First-principles data

[DFT (r2SCAN)] BiSc6Si2 (No. 71): unit cell volume (Z = 4) = 778.0 Å³
[PBE+D3] layered perovskite Nd2O7Ti2: volume of the unit cell (Z = 4) = 546.0 Å³, volume per atom = 12.41 Å³
[DFT (r2SCAN)] AsPSbY3 (No. 12): volume of the unit cell = 618.3 Å³, number of atoms in the cell = 24, volume per atom = 25.76 Å³
[DFT (PBEsol)] CuK5P2 (No. 166): cell volume V (hexagonal axes) = 678.6 Å³, number of formula units Z = 3
[DFT (r2SCAN)] Ag2Ga2Pd3Pt (No. 107): cell volume = 243.9 Å³, number of formula units Z = 2
[DFT (PBEsol)] AlSb: cell volume (Z = 4) = 236.9 Å³, volume per atom = 29.61 Å³
[r2SCAN+D4] CdP4 (No. 14): unit-cell volume (10 atoms) = 203.7 Å³
[DFT (PBE)] K2O7S2 (No. 1): cell volume (11 atoms) = 195.0 Å³, volume per atom = 17.73 Å³
[DFT-LDA] CsCl-type CoTi (remark: doubtful): unit-cell volume = 24.49 Å³, number of atoms in the cell = 2
[DFT (PBEsol)] hexagonal OZr: unit cell volume (6 atoms) = 75.51 Å³
[PET-MAD-S 1.6 (machine-learned potential)] HgMgS2 (No. 8): volume of the unit cell = 177.9 Å³, number of atoms in the cell = 8
[PET-OMat-S (machine-learned potential)] La2Pd2ZnSn (Pc): unit cell volume (Z = 2) = 288.2 Å³
[DFT (r2SCAN)] Ag2BiO3 (Pnn2): cell volume V (24 atoms) = 365.8 Å³, volume per atom = 15.24 Å³
[r2SCAN+U+rVV10] CaCu3Ge4O12 (Im-3): volume of the unit cell = 373.6 Å³, number of formula units Z = 2
[DFT (r2SCAN)] Ca2Ga9Ir3 (No. 15): unit-cell volume (Z = 4) = 939.7 Å³
[DFT (PBEsol)] As2V (No. 180): volume of the unit cell (Z = 3) = 135.7 Å³